Computed values

wurtzite gallium phosphide was studied in PBEsol, where its cell volume V (Z = 2) equals 80.26 Å³ and its volume per atom equals 20.06 Å³.

K2NiF4-type strontium orthostannate (I4/mmm) was studied in rigid-ion Morse (force field), where its cell volume V (Z = 2) equals 210.4 Å³.

YBaKCl₆ (P3̄1c) was studied in PBE, where its cell volume V (Z = 2) equals 625.7 Å³.

Within r2SCAN, SrPH (R3m) is found to have a cell volume V (hexagonal axes) of 188.4 Å³, a number of formula units Z of 3 and a volume per atom of 20.93 Å³.

Within r2SCAN, Hg₂Mg₂OF₆ (Fd3̄m) is found to have a cell volume V (Z = 8) of 1096 Å³ and a volume per atom of 12.45 Å³.

Co₂MnTa (Fm3̄m) was studied in r2SCAN, where its cell volume V (16 atoms) equals 210.6 Å³ and its volume per atom equals 13.16 Å³.

NaNb2O4 (Pnnm) was studied in r2SCAN, where its cell volume V equals 177.7 Å³ and its number of formula units Z equals 2.

Within r²SCAN+U, MoGd₃O₇ (P2₁2₁2₁) is found to have a cell volume V (44 atoms) of 591.4 Å³.

Within r²SCAN+rVV10, CuAg₂AsS₄ (Pc) is found to have a cell volume V (Z = 2) of 330.6 Å³.

Al₃O₄ (Imma) was studied in MACE-MPA-0 (machine-learned potential) (remark: doubtful: it relaxed to a cell whose proportions differ from the given one's by over 8%), where its cell volume V equals 269.9 Å³ and its number of formula units Z equals 4.

InZrTaN4 (R3m) was studied in r2SCAN, where its cell volume V (hexagonal axes, 21 atoms) equals 282.9 Å³.

MoTa₄Hf (P1̄) was studied in r2SCAN, where its cell volume V equals 109.3 Å³, its number of formula units Z equals 1 and its volume per atom equals 18.22 Å³.